First-principles data

r²SCAN run on W3Ta5 in Cmm2, orthorhombic finished: conventional cell volume = 274.9 Å³, number of formula units Z = 2, volume per atom = 17.18 Å³
r²SCAN run on Li2Sn(OH)6 in P21/c finished: cell volume V = 253.8 Å³, number of atoms in the cell = 30